We ran OFR2 on Hf2NbAl (space group #63) and found that its net spin moment is 0.00 μB per atom. When Ti2CoNi (space group #225) is calculated with r²SCAN, the calculated density is 6.61 g/cm^3, the ΔE vs. competing phases is 50 meV atom⁻¹, the cohesive energy is 5.02 eV/atom and the total DOS at the Fermi energy is 0.79 per eV per atom.